Calculated properties

Task: estimate the MACE-MPA-0 (machine-learned potential) result for SnInAu (F-43m, #216).
Answer: cell volume V 305.8 Å³ and number of formula units Z 4

Q: What does hybrid DFT (HSE06) give for MgCdSe2 (Pna21)?
A: The cell volume V is 441.8 Å³, the number of formula units Z is 4 and the volume per atom is 27.61 Å³.